Calculated properties

## Mg3ZrSc2Pd6 (Immm)
HISS results
cell volume (Z = 2): 411.3 Å³

## Sr3MgO4 (Pm-3m, cubic)
DFT (r2SCAN) results
cell volume: 126.0 Å³
number of formula units Z: 1
volume per atom: 15.75 Å³

## CuGa2S3Br (P1, triclinic)
DFT (r2SCAN) results
cell volume: 151.4 Å³
number of formula units Z: 1

## HgSnAs2 (P-4m2, tetragonal)
r²SCAN+rVV10 results
cell volume: 112.3 Å³
number of formula units Z: 1
volume per atom: 28.08 Å³

## CaC2-II (C2/c, monoclinic)
PET-MAD-S 1.6 (machine-learned potential) results
cell volume (Z = 4): 197.2 Å³
volume per atom: 16.43 Å³

## BaCdSiSe4 (Ama2)
r²SCAN+rVV10 results
cell volume: 815.9 Å³
number of formula units Z: 4
volume per atom: 29.14 Å³

## TaWV2C4 (P3m1, trigonal)
PET-OMat-S (machine-learned potential) results
cell volume (Z = 1): 81.30 Å³
volume per atom: 10.16 Å³

## CSi3 (Fmm2, orthorhombic)
GFN1-xTB (tight binding) results
remark: doubtful: it relaxed to a cell whose proportions differ from the given one's by over 8%
cell volume: 267.8 Å³
number of formula units Z: 4
volume per atom: 16.74 Å³

## ScMnBe4 (Cmmm, orthorhombic)
DFT (r2SCAN) results
cell volume (12 atoms): 139.6 Å³

## PtRh (P4/mmm, tetragonal)
DFT (PBEsol) results
cell volume (2 atoms): 28.51 Å³

## NiCd8 (I4/mmm, tetragonal)
MACE-MPA-0 (machine-learned potential) results
cell volume (Z = 2): 366.6 Å³
volume per atom: 20.37 Å³

## CdGa2Te4 (I-42m, tetragonal)
r²SCAN+rVV10 results
cell volume: 443.9 Å³
number of formula units Z: 2

## TaWCo6 (Fm-3m, cubic)
DFT (r2SCAN) results
cell volume: 367.0 Å³
number of atoms in the cell: 32

## Ca2CuGa (Fm-3m, cubic)
PBEsol+D3 results
cell volume: 351.0 Å³
number of formula units Z: 4
volume per atom: 21.93 Å³

## GeSiO4 (C2)
rigid-ion Morse (force field) results
remark: doubtful
cell volume: 458.5 Å³
number of formula units Z: 4

## Cd4ZnO5 (I4, tetragonal)
DFT (r2SCAN) results
cell volume: 251.0 Å³
number of atoms in the cell: 20
volume per atom: 12.55 Å³

## Cs2Al2N2S (C2/m, monoclinic)
TM results
cell volume: 283.9 Å³
number of atoms in the cell: 14
volume per atom: 20.28 Å³

## Cu4PtAl5 (P4/mmm, tetragonal)
DFT (PBEsol) results
cell volume (Z = 1): 133.1 Å³

## Hf2Ta4Rh7Sb7 (P1, triclinic)
DFT (r2SCAN) results
cell volume (20 atoms): 412.6 Å³

## GaB3AsBi3 (Cm, monoclinic)
PET-OMAD-S (machine-learned potential) results
cell volume: 331.8 Å³
number of atoms in the cell: 16
volume per atom: 20.74 Å³

## TiIrAl (P3m1, trigonal)
DFT (PBE) results
cell volume (3 atoms): 46.18 Å³
volume per atom: 15.39 Å³

## FeWO4Cl (P4/nmm)
r²SCAN+U+rVV10 results
cell volume (14 atoms): 229.0 Å³

## Li2PtSb (P4/nmm)
DFT (r2SCAN) results
cell volume: 131.0 Å³
number of atoms in the cell: 8

## NaLiSc2Te4 (Cccm, orthorhombic)
r²SCAN+rVV10 results
cell volume: 861.1 Å³
number of formula units Z: 4

## Au6In2SnSb (P-6m2, hexagonal)
DFT (PBEsol) results
cell volume (10 atoms): 214.0 Å³
volume per atom: 21.40 Å³

## Mg2HgS3 (Cc)
hybrid DFT (HSE06) results
cell volume: 568.3 Å³
number of atoms in the cell: 24
volume per atom: 23.68 Å³

## HfRuRhGa (F-43m, cubic)
DFT (r2SCAN) results
cell volume: 242.2 Å³
number of atoms in the cell: 16

## LuScH2Br4 (P-6, hexagonal)
rev-vdW-DF2 results
cell volume (24 atoms): 482.4 Å³

## Ce3Pt3In2Sn (Amm2, orthorhombic)
DFT (r2SCAN) results
cell volume (Z = 2): 415.8 Å³
volume per atom: 23.10 Å³

## GaAlBSb3 (Imm2, orthorhombic)
DFT (PBEsol) results
cell volume (Z = 2): 298.7 Å³
volume per atom: 24.89 Å³

## MnP-type CrP (Pnma, orthorhombic)
MACE-MPA-0 (machine-learned potential) results
cell volume: 97.77 Å³
number of atoms in the cell: 8

## gamma-Nb4N3
SG4 results
cell volume (14 atoms): 162.5 Å³